NZr2 (P4_2/mnm, No. 136)
functional: PBEsol
cell volume (Z = 2): 94.37 Å³

Au
functional: PBE+D4
unit cell volume: 69.18 Å³
number of atoms in the cell: 4
volume per atom: 17.29 Å³

Cs3FeS3 (C2/m)
functional: r²SCAN+rVV10
unit cell volume: 937.2 Å³
number of formula units Z: 4

GaRu4Y4 (C2/m, No. 12)
functional: r2SCAN
unit cell volume (Z = 2): 384.0 Å³

B2DyIr3 (P6/mmm, No. 191)
functional: r2SCAN
unit cell volume: 79.98 Å³
number of atoms in the cell: 6

K2CuI (Cmcm)
functional: PBEsol
conventional cell volume: 611.1 Å³
number of atoms in the cell: 16
volume per atom: 38.19 Å³

CaRhN (P42/mmc)
functional: r²SCAN-L
unit cell volume (6 atoms): 97.52 Å³

B2Hf4InP (P-6m2, No. 187)
functional: r²SCAN+D3(BJ)+SOC
unit cell volume: 138.4 Å³
number of atoms in the cell: 8

Cu2SrZn (R-3m, No. 166)
functional: SevenNet-l3i5 (machine-learned potential)
cell volume V (hexagonal axes): 254.3 Å³
number of formula units Z: 3

NaPZn (P6_3/mmc, No. 194)
functional: r²SCAN+rVV10
unit cell volume: 117.1 Å³
number of formula units Z: 2

romarchite (OSn)
functional: rVV10
conventional cell volume (Z = 2): 74.86 Å³

AuCu4Ga3Hg8S16 (I-4, No. 82)
functional: r2SCAN
unit cell volume (Z = 2): 1418 Å³
volume per atom: 22.16 Å³

Cu2In2SSe3 (C2, No. 5)
functional: PET-OMat-S (machine-learned potential)
unit cell volume (16 atoms): 390.3 Å³
volume per atom: 24.39 Å³

S2Ta (R-3m, No. 166)
functional: r²SCAN+D3(BJ)
unit cell volume (hexagonal axes): 177.5 Å³
number of formula units Z: 3

Sc2ZrNi2 (C2/m)
functional: r2SCAN
conventional cell volume: 364.4 Å³
number of atoms in the cell: 20
volume per atom: 18.22 Å³

AlN3Ti4 MAX phase
functional: PET-OMat-S (machine-learned potential)
volume of the conventional unit cell (16 atoms): 182.8 Å³
volume per atom: 11.43 Å³

KNaO12W4 (P4/mmm, No. 123)
functional: r2SCAN
unit cell volume: 227.5 Å³
number of formula units Z: 1

AsInNi2 (Pmmn, No. 59)
functional: r2SCAN
unit-cell volume (Z = 2): 123.4 Å³

AgBiO12Ta4 (P-1, No. 2)
functional: PBE
unit cell volume: 310.2 Å³
number of formula units Z: 1
volume per atom: 17.23 Å³

β-MnS (F-43m)
functional: r2SCAN
unit cell volume: 170.2 Å³
number of formula units Z: 4
volume per atom: 21.27 Å³

Ag2ZnSnS4 (I-4)
functional: HSE06+D3
cell volume (Z = 2): 355.8 Å³
volume per atom: 22.24 Å³

AgCuCl2 (P3m1)
functional: RPBE
unit cell volume (Z = 1): 103.1 Å³

MoRu3 (Pm-3m, No. 221)
functional: r2SCAN
volume of the conventional unit cell: 56.04 Å³
number of atoms in the cell: 4

BeCdSn2As4 (I-4)
functional: PBEsol
conventional cell volume: 395.9 Å³
number of atoms in the cell: 16

CaPtH6 (F-43m)
functional: r2SCAN
cell volume V (Z = 4): 357.8 Å³
volume per atom: 11.18 Å³

Br2Pb2Te (C2/m, No. 12)
functional: HSEsol
conventional cell volume: 731.2 Å³
number of formula units Z: 4

Ta2NbW3 (Cmmm)
functional: r2SCAN
unit cell volume (24 atoms): 403.0 Å³
volume per atom: 16.79 Å³

BInP2 (P3m1, No. 156)
functional: MACE-MPA-0 (machine-learned potential)
cell volume V (Z = 1): 73.16 Å³

Ba2MgN3Sm (Pnma, No. 62)
functional: r2SCAN
unit cell volume (Z = 4): 533.4 Å³

AlTiW6 (R-3m, No. 166)
functional: r²SCAN+SOC
unit-cell volume (hexagonal axes): 376.6 Å³
number of formula units Z: 3
volume per atom: 15.69 Å³

Al4Zn (I4/m, No. 87)
functional: r2SCAN
unit cell volume: 157.0 Å³
number of atoms in the cell: 10
volume per atom: 15.70 Å³

Au3Pt9Sb16Y3Zr9 (R3, No. 146)
functional: r2SCAN
volume of the unit cell (hexagonal axes, 120 atoms): 2622 Å³